Simulation summary

formula; symmetry; functional; result
orthorhombic KAg₂Cu₃S₃; Cmcm; r²SCAN; "unit-cell volume (Z = 4) 701.6 Å³; volume per atom 19.49 Å³"
tetragonal CaAuPdGe₂; I4̄m2; PET-OMat-S (machine-learned potential); unit cell volume (Z = 2) 201.6 Å³
Rh2O3(II)-type diindium trioxide; -; HSE; "conventional cell volume (20 atoms) 245.4 Å³; volume per atom 12.27 Å³"
monoclinic HfSiF₈; P2₁; r2SCAN+rVV10; "volume of the conventional unit cell 546.0 Å³; number of formula units Z 4"
orthorhombic LaGaSnO₅; Pbam; r²SCAN; unit-cell volume (32 atoms) 416.3 Å³
tetragonal MgCo₂O₄ (magnesium cobaltite); P4₁22; r2SCAN+U; "cell volume 272.4 Å³; number of formula units Z 4"
tetragonal barium carbodiimide; -; HSEsol; cell volume (16 atoms) 252.0 Å³
CrPaTaO6; C2/c; r2SCAN+U; volume of the conventional unit cell (36 atoms) 488.2 Å³
HfPdAg; I4mm; WC; unit cell volume (Z = 2) 103.7 Å³
FeAsS; P21/c; GGA-PBEsol; "cell volume (Z = 4) 166.6 Å³; volume per atom 13.89 Å³"
orthorhombic TiTa₅NiPt; Pmm2; EAM (force field); "unit cell volume 138.5 Å³; number of atoms in the cell 8; volume per atom 17.31 Å³"
CsAgHfSe2S; Pnma; r2SCAN+rVV10; "cell volume (24 atoms) 648.0 Å³; volume per atom 27.00 Å³"